Simulation summary

Zr4GeC2Sb (space group P-6m2); r²SCAN; energy above hull 41 meV/atom; cohesive energy 6.44 eV/atom; states at Fermi level 0.48 per eV per atom; unenhanced Sommerfeld coefficient 9.04 mJ/(mol K²); density 7.01 g/cm³; formation energy with spin-orbit coupling -0.893 eV/atom
cubic aluminum arsenide (AlAs), element: Al; r²SCAN+rVV10, harmonic; ratio of the lowest phonon gap's upper edge to its lower (1 if there is no gap) by r2SCAN 1.52; zero-point energy by r2SCAN 44.9 meV per atom; vibrational entropy at 298 K by r2SCAN 53.0 J/(mol K); mean frequency of Al's vibrations by r2SCAN 305 cm⁻¹; mean force constant of Al by r2SCAN 163 N/m; root-mean-square displacement of Al along one axis at 0 K by r2SCAN 0.0514 Å; vs lab value: standard entropy = 60.2 J/(mol K) (cubic, 298 K)
Tc5Si3 (space group I4/mcm); r²SCAN; energy above hull 24 meV/atom; cohesive energy 6.09 eV/atom; states at Fermi level 0.82 per eV per atom; unenhanced Sommerfeld coefficient 15.44 mJ/(mol K²); density 8.97 g/cm³; vs lab value: Tc5Si3 (phase not stated): density = 8.968 g/cm³ (X-ray)
Na3SrNp2S6 (space group C2/m); r²SCAN; energy above hull 18 meV/atom; cohesive energy 4.53 eV/atom; states at Fermi level 0.19 per eV per atom; unenhanced Sommerfeld coefficient 5.4 mJ/(mol K²); density 4.69 g/cm³; formation energy with spin-orbit coupling -1.892 eV/atom